Calculations on Chevrel-phase CoMo6Se8 with r²SCAN yield a net spin moment of 0.0 μB/atom.